{"formula": "V2BeO6", "sg": "P4_32_12, #96", "xc": "hybrid DFT (HSE06)", "volume of the unit cell (Z = 4) [Å³]": 564.8}
{"formula": "Nb2ZrHfGe2", "sg": "I4mm, #107", "xc": "mBEEF", "volume of the unit cell [Å³]": 216.2, "number of formula units Z": 2}
{"formula": "NbAl2", "sg": "Cmcm", "xc": "DFT (r2SCAN)", "volume of the unit cell [Å³]": 195.8, "number of formula units Z": 4, "volume per atom [Å³]": 16.32}
{"formula": "Ag6(TeO6)(O2)", "sg": "P-1", "xc": "r2SCANh", "volume of the unit cell [Å³]": 227.0, "number of atoms in the cell": 15}
{"formula": "InB3N3P", "sg": "P3m1", "xc": "PBE+D3(BJ)", "volume of the unit cell [Å³]": 90.82, "number of formula units Z": 1}
{"formula": "FeKTeO6", "sg": "P312, #149", "xc": "r2SCAN+rVV10", "volume of the unit cell (9 atoms) [Å³]": 128.9, "volume per atom [Å³]": 14.32}
{"formula": "V2AuO6", "sg": "P-1, #2", "xc": "r2SCAN+U", "volume of the unit cell (18 atoms) [Å³]": 266.2}
{"formula": "Ta3Si2Ge4", "sg": "C2, #5", "xc": "MACE-MPA-0 (machine-learned potential)", "volume of the unit cell [Å³]": 279.7, "number of atoms in the cell": 18}
{"formula": "rhombohedral lanthanum aluminate", "xc": "HSE06+D3", "volume of the unit cell (hexagonal axes, Z = 6) [Å³]": 316.2}
{"formula": "Ga3CdLiAs4", "sg": "P-43m, #215", "xc": "r2SCAN+rVV10", "volume of the unit cell (9 atoms) [Å³]": 198.2, "volume per atom [Å³]": 22.02}
{"formula": "Nb2Ta2Li3CsS12", "sg": "C2/m, #12", "xc": "DFT (r2SCAN)", "volume of the unit cell (40 atoms) [Å³]": 799.9}
{"formula": "MnBaSi2S6", "sg": "C2/c, #15", "xc": "DFT (r2SCAN)", "volume of the unit cell [Å³]": 907.6, "number of formula units Z": 4}
{"formula": "fcc cobalt", "xc": "CHGNet 0.3.0 (machine-learned potential)", "volume of the unit cell [Å³]": 43.04, "number of atoms in the cell": 4}
{"formula": "B-niobium pentoxide", "xc": "hybrid DFT (HSE06)", "volume of the unit cell (28 atoms) [Å³]": 336.8, "volume per atom [Å³]": 12.03}
{"formula": "Sc5Al2N7", "sg": "C2/m", "xc": "DFT (r2SCAN)", "volume of the unit cell (28 atoms) [Å³]": 298.1, "volume per atom [Å³]": 10.65}
{"formula": "FeCrSr4O6", "sg": "C2/m, #12", "xc": "vdW-DF2", "remark": "doubtful", "volume of the unit cell [Å³]": 375.6, "number of atoms in the cell": 24}
{"formula": "Zn4FeMn", "sg": "P4/mmm, #123", "xc": "DFT-PBEsol", "volume of the unit cell (6 atoms) [Å³]": 76.83, "volume per atom [Å³]": 12.80}
{"formula": "In2GdO4", "sg": "R-3m, #166", "xc": "DFT (r2SCAN)", "volume of the unit cell (hexagonal axes, Z = 6) [Å³]": 627.5, "volume per atom [Å³]": 14.94}
{"formula": "GaInCu2S4", "sg": "I-4, #82", "xc": "DFT (r2SCAN)", "volume of the unit cell [Å³]": 317.8, "number of formula units Z": 2, "volume per atom [Å³]": 19.86}
{"formula": "CsCl-type YIn", "xc": "DFT (LDA)", "volume of the unit cell (2 atoms) [Å³]": 49.06}
{"formula": "C15H16N2O", "sg": "Cc, #9", "xc": "r2SCAN+rVV10", "volume of the unit cell (136 atoms) [Å³]": 1149}
{"formula": "Ti5C3Si2", "sg": "C2/m, #12", "xc": "PET-MAD-S 1.6 (machine-learned potential)", "volume of the unit cell [Å³]": 248.3, "number of atoms in the cell": 20, "volume per atom [Å³]": 12.42}
{"formula": "Hf2CSb", "sg": "P6_3/mmc, #194", "xc": "DFT (r2SCAN)", "volume of the unit cell (Z = 2) [Å³]": 138.7}
{"formula": "Pr3Ca2As4Br", "sg": "R-3m, #166", "xc": "r2SCAN+rVV10", "volume of the unit cell (hexagonal axes, 30 atoms) [Å³]": 837.6}
{"formula": "PtFeMnTi", "sg": "F-43m, #216", "xc": "MACE-MPA-0 (machine-learned potential)", "volume of the unit cell (16 atoms) [Å³]": 227.6}
{"formula": "WCo2Pt", "sg": "P4/mmm", "xc": "MACE-MPA-0 (machine-learned potential)", "volume of the unit cell [Å³]": 52.25, "number of formula units Z": 1}
{"formula": "CaAg2Au3", "sg": "R3m", "xc": "PET-OMAD-S (machine-learned potential)", "volume of the unit cell (hexagonal axes) [Å³]": 345.5, "number of atoms in the cell": 18}
{"formula": "ZrS2 (zirconium disulfide)", "sg": "Fm-3m, #225", "xc": "PW91", "volume of the unit cell (12 atoms) [Å³]": 245.8}
{"formula": "Co3Ni2", "sg": "I4/mmm, #139", "xc": "PET-OMat-S (machine-learned potential)", "volume of the unit cell (10 atoms) [Å³]": 109.9}
{"formula": "SnBa2Cl6", "sg": "P31m, #157", "xc": "r2SCAN+rVV10", "volume of the unit cell [Å³]": 247.2, "number of atoms in the cell": 9}
{"formula": "LaPd6Te2", "sg": "I4mm", "xc": "DFT (r2SCAN)", "volume of the unit cell [Å³]": 367.1, "number of atoms in the cell": 18}
{"formula": "NiZr2", "sg": "I4/mcm, #140", "xc": "DFT-PBEsol", "volume of the unit cell [Å³]": 212.2, "number of formula units Z": 4}